First-principles data

crystal & symmetry & method & result \\
\hline
CdSnTeO6 & P321 & r²SCAN & minimum tellurium–oxygen bond distance d_min 1.92 Å; minimum tin–oxygen bond distance d_min 2.05 Å; minimum cadmium–oxygen bond distance d_min 2.21 Å \\
C7H14N2O4 & P-1 & r²SCAN+rVV10 & minimum hydrogen–oxygen bond distance d_min 0.97 Å; minimum carbon–hydrogen bond distance d_min 1.08 Å; minimum carbon–oxygen bond distance d_min 1.25 Å; minimum carbon–nitrogen bond distance d_min 1.33 Å \\
Zn2Ni3O8 & P63mc & r²SCAN+U & minimum nickel–oxygen bond distance d_min 1.84 Å; minimum zinc–oxygen bond distance d_min 1.89 Å \\
C14H16N10O8S2 & P-1 & r²SCAN+rVV10 & minimum hydrogen–nitrogen bond distance d_min 1.05 Å; minimum carbon–hydrogen bond distance d_min 1.08 Å; minimum oxygen–nitrogen bond distance d_min 1.23 Å; minimum carbon–nitrogen bond distance d_min 1.30 Å; minimum carbon–oxygen bond distance d_min 1.35 Å; nearest-neighbour C–C distance 1.39 Å \\
ordered CaPt2In0.5Al1.5 & P-4m2 & r²SCAN & minimum platinum–aluminum bond distance d_min 2.44 Å; minimum platinum–indium bond distance d_min 2.64 Å; minimum calcium–platinum bond distance d_min 3.28 Å \\
Ag2MgCr2O8 & Amm2 & r²SCAN & minimum chromium–oxygen bond distance d_min 1.61 Å; minimum magnesium–oxygen bond distance d_min 1.95 Å; minimum silver–oxygen bond distance d_min 2.29 Å \\
Y3Zn3Ge & Imm2 & r²SCAN & minimum zinc–germanium bond distance d_min 2.45 Å; nearest-neighbour Zn–Zn distance 2.49 Å; minimum yttrium–zinc bond distance d_min 3.00 Å; minimum yttrium–germanium bond distance d_min 3.04 Å \\
Cu2AuGaSe4 & I-42m & r²SCAN & minimum copper–selenium bond distance d_min 2.38 Å; minimum gallium–selenium bond distance d_min 2.42 Å; minimum gold–selenium bond distance d_min 2.55 Å \\
Ca3AgAu2In3 & P-62m & r²SCAN & minimum silver–indium bond distance d_min 2.86 Å; minimum gold–indium bond distance d_min 2.94 Å; minimum calcium–gold bond distance d_min 3.12 Å \\
Ho3CrB7 & Cmcm & r²SCAN & nearest-neighbour B–B distance 1.74 Å; minimum chromium–boron bond distance d_min 2.28 Å; minimum holmium–boron bond distance d_min 2.61 Å \\
o-MgB12C2 & - & r²SCAN & nearest-neighbour B–B distance 1.63 Å; minimum boron–carbon bond distance d_min 1.64 Å; minimum magnesium–carbon bond distance d_min 2.28 Å \\
RaCoO2Br & Cmcm & r²SCAN+U & minimum cobalt–oxygen bond distance d_min 1.84 Å; minimum radium–oxygen bond distance d_min 2.82 Å; minimum radium–bromine bond distance d_min 3.39 Å \\